With r2SCAN+rVV10, we obtain for Th$_{2}$SbTe in Fm$\bar{3}$m a magnetic moment of 0.00 μB per formula unit.